compound	space group	theory	λ (r2SCAN, 0.05 holes/atom)	logarithmic average phonon frequency ω_log at 0.05 holes per atom in r2SCAN [meV]	anisotropic T_c at a doping of 0.05 holes per atom (r2SCAN) [K]	r2SCAN superconducting transition temperature at a doping of 0.05 holes per atom [K]
InSe2	C2/m	DFT-r2SCAN	0.264	8.5	0.0	0.0